## CuB2C8N8 (C2/m)
r2SCAN+D3(BJ) results
cell volume V: 561.8 Å³
number of atoms in the cell: 38
volume per atom: 14.78 Å³

## Sc3Co2RhPt6 (C2/m)
r2SCAN meta-GGA results
volume of the unit cell (Z = 2): 364.8 Å³

## CoI3 (C2/m)
r2SCAN+rVV10 results
volume of the conventional unit cell: 497.5 Å³
number of atoms in the cell: 16

## BeTa$_2$Sb$_2$O$_9$ (C2/c)
r2SCAN meta-GGA results
unit cell volume: 708.4 Å³
number of formula units Z: 4

## Na$_2$Au$_2$Se$_3$S (Amm2)
r2SCAN meta-GGA results
unit-cell volume: 381.6 Å³
number of formula units Z: 2

## MnFe2O5 (C2/c)
r2SCAN+U results
unit cell volume (Z = 4): 312.6 Å³

## LaZnAl$_3$ (I4mm)
r2SCAN meta-GGA results
unit cell volume (10 atoms): 203.3 Å³
volume per atom: 20.33 Å³

## Ta$_2$WMo (Immm)
EAM (force field) results
unit cell volume: 133.9 Å³
number of atoms in the cell: 8
volume per atom: 16.74 Å³

## La$_2$CdZnSb$_2$O$_2$ (P$\bar{4}$m2)
MACE-MPA-0 (machine-learned potential) results
unit cell volume: 179.3 Å³
number of atoms in the cell: 8

## Ta2Nb5 (I4/mmm)
r2SCAN meta-GGA results
conventional cell volume: 252.5 Å³
number of atoms in the cell: 14

## ScRu$_2$Ga (Fm$\bar{3}$m)
PET-OMAD-S (machine-learned potential) results
conventional cell volume (16 atoms): 232.3 Å³

## ScGa$_2$AlN$_4$ (Pm)
DFT (PBE) results
conventional cell volume (8 atoms): 97.42 Å³

## thenardite-type Cd$_2$SiO$_4$
B3LYP results
conventional cell volume (Z = 8): 727.4 Å³
volume per atom: 12.99 Å³

## B20 PtAl
SevenNet-l3i5 (machine-learned potential) results
conventional cell volume: 119.0 Å³
number of formula units Z: 4
volume per atom: 14.87 Å³

## AlGa$_4$NAs$_4$ (R3m)
GFN1-xTB (tight binding) results
cell volume V (hexagonal axes, Z = 3): 639.2 Å³

## HfSi3C2Ge2 (P3m1)
DFT-LDA results
unit cell volume: 233.0 Å³
number of atoms in the cell: 16
volume per atom: 14.56 Å³